BaCa2MgSi2O8 in P-3, trigonal was studied in DFT-r2SCAN, where its one-dimensional rms displacement of Ba atoms at 0 K equals 0.038 Å, its one-dimensional rms displacement of Ca atoms at 0 K equals 0.049 Å, its one-dimensional rms displacement of Mg atoms at 0 K equals 0.048 Å, its one-dimensional rms displacement of Si atoms at 0 K equals 0.040 Å and its one-dimensional rms displacement of O atoms at 0 K equals 0.059 Å.
ordered Ba0.5Sr0.25Ca0.25S in P2/m, monoclinic was studied in r²SCAN+rVV10, where its one-dimensional rms displacement of Ba atoms at 0 K equals 0.039 Å, its one-dimensional rms displacement of Sr atoms at 0 K equals 0.042 Å, its one-dimensional rms displacement of Ca atoms at 0 K equals 0.054 Å and its one-dimensional rms displacement of S atoms at 0 K equals 0.055 Å.
hexagonal molybdenum ditelluride was studied in r²SCAN+rVV10, where its one-dimensional rms displacement of Mo atoms at 0 K equals 0.034 Å and its one-dimensional rms displacement of Te atoms at 0 K equals 0.035 Å.
Within DFT-r2SCAN, BeCN2 in I-42d is found to have a one-dimensional rms displacement of Be atoms at 0 K of 0.063 Å, a one-dimensional rms displacement of C atoms at 0 K of 0.054 Å and a one-dimensional rms displacement of N atoms at 0 K of 0.057 Å.
Within r²SCAN+rVV10, palladium nitrate in P21/c, monoclinic is found to have a one-dimensional rms displacement of Pd atoms at 0 K of 0.039 Å, a one-dimensional rms displacement of N atoms at 0 K of 0.054 Å and a one-dimensional rms displacement of O atoms at 0 K of 0.065 Å.
Within DFT-r2SCAN, LiCrSnS4 in Imma, orthorhombic is found to have a one-dimensional rms displacement of Li atoms at 0 K of 0.088 Å, a one-dimensional rms displacement of Cr atoms at 0 K of 0.042 Å, a one-dimensional rms displacement of Sn atoms at 0 K of 0.037 Å and a one-dimensional rms displacement of S atoms at 0 K of 0.050 Å.
Within DFT-r2SCAN, Ag6CrSiO8 in I41/amd is found to have a one-dimensional rms displacement of Ag atoms at 0 K of 0.045 Å, a one-dimensional rms displacement of Cr atoms at 0 K of 0.041 Å, a one-dimensional rms displacement of Si atoms at 0 K of 0.044 Å and a one-dimensional rms displacement of O atoms at 0 K of 0.064 Å.
Cu7Al in Fm-3m, cubic was studied in DFT-r2SCAN, where its one-dimensional rms displacement of Cu atoms at 0 K equals 0.043 Å and its one-dimensional rms displacement of Al atoms at 0 K equals 0.050 Å.